r2SCAN+rVV10 with HSE06 band edges predicts that P4/nmm LaCuOSe(102) on Fm-3m GeTe(110) has a valence offset (film less substrate) of -0.732 eV and a conduction offset (film less substrate) of 1.61 eV.
r2SCAN+rVV10 with HSE06 band edges predicts that P-1 HfZrO4(001) [baddeleyite (001)] on P3121 AlPO4(10-10) has a valence offset (film less substrate) of 2.80 eV and a conduction offset (film less substrate) of 0.33 eV.
r2SCAN+rVV10 with HSE06 band edges gives the trigonal MgBe2N2(10-11)/cubic Ge(100) heterojunction a valence offset (film less substrate) of -0.763 eV and a conduction offset (film less substrate) of 3.99 eV.
r2SCAN+rVV10 with HSE06 band edges gives the orthorhombic Sr2Ge(001)/monoclinic TaON(100) heterojunction a valence offset (film less substrate) of 2.50 eV and a conduction offset (film less substrate) of 0.203 eV.